Computed values

HfZrO4 (P2/c); r2SCAN; cell volume: 170.2 Å³; number of atoms in the cell: 12; volume per atom: 14.18 Å³
cubic GeOSe (P213); PBEsol; unit cell volume (Z = 4): 175.8 Å³; volume per atom: 14.65 Å³
trigonal Al5InN6 (P31m); r2SCAN; cell volume (Z = 1): 133.7 Å³
tetragonal CoCuAl3 (I4mm); PBEsol; cell volume V (Z = 2): 128.0 Å³; volume per atom: 12.80 Å³
trigonal MgZnO2 (P3m1); PBE; unit cell volume: 147.4 Å³; number of formula units Z: 3
cubic HoAg2Ga (Fm-3m); r2SCAN; cell volume: 307.4 Å³; number of formula units Z: 4
MgLa2TiO6 (R-3); PBEsol; unit cell volume (hexagonal axes): 358.6 Å³; number of formula units Z: 3
vacancy-ordered double perovskite potassium hexabromoselenate; PET-MAD-S 1.6 (machine-learned potential); volume of the unit cell: 1156 Å³; number of atoms in the cell: 36; volume per atom: 32.12 Å³
tetragonal CaCo4In6 (I-42m); SevenNet-0 (machine-learned potential); conventional cell volume (22 atoms): 433.9 Å³
vacancy-ordered double perovskite rubidium hexachlorotitanate; LDA; conventional cell volume: 871.2 Å³; number of atoms in the cell: 36; volume per atom: 24.20 Å³
monoclinic FrK2AgAu2Bi2 (C2/m); PBEsol; cell volume V (Z = 2): 517.3 Å³
La3YBi4 (Cmmm); MACE-MPA-0 (machine-learned potential); cell volume (Z = 2): 573.2 Å³; volume per atom: 35.82 Å³
orthorhombic GeSi5C6 (Pmm2); r2SCAN; unit cell volume (12 atoms): 127.0 Å³; volume per atom: 10.58 Å³
tetragonal RbScTa2O6 (I-42m); PBEsol; conventional cell volume (20 atoms): 244.7 Å³; volume per atom: 12.24 Å³
monoclinic In2AlP3 (C2/m); PET-OMAD-S (machine-learned potential); unit-cell volume (Z = 2): 230.7 Å³
cubic BaSrMgMoO6 (F-43m); MS0; cell volume: 514.7 Å³; number of formula units Z: 4; volume per atom: 12.87 Å³
monoclinic bismuth selenoiodide (BiSeI) (P21/m); PET-OMat-S+D3(BJ) (machine-learned potential); cell volume V: 207.4 Å³; number of formula units Z: 2; volume per atom: 34.56 Å³
tetragonal tantalum nitride (TaN) (I4/mcm); r2SCAN; unit cell volume: 221.8 Å³; number of atoms in the cell: 16
Cs2HfCl5F (I4mm); r2SCAN+rVV10; volume of the conventional unit cell: 531.5 Å³; number of atoms in the cell: 18
YAG (YAG); PBEsol; unit-cell volume: 1725 Å³; number of formula units Z: 8
tetragonal MgPd3 (I4/mmm); r2SCAN; unit cell volume (8 atoms): 121.9 Å³
hexagonal NbNiGe (P63mc); HSE06; volume of the conventional unit cell: 85.72 Å³; number of atoms in the cell: 6
tetragonal In5P2As2Sb (I-4m2); LDA; unit cell volume: 550.8 Å³; number of formula units Z: 2
BaPtZn3 (Cmc21); r2SCAN+D3(BJ)-ATM; unit cell volume (Z = 4): 429.4 Å³; volume per atom: 21.47 Å³